Computed values

Compound  Symmetry  Method  Result
cryolite-type LuNa3F6  -  r2SCAN, of the electrons alone, at long wavelengths  optical refractive index 1.398; refractive index anisotropy (Δn) 0.012
NaBePO4 (sodium beryllium phosphate)  Pc  r2SCAN+rVV10  calculated E_g 5.21 eV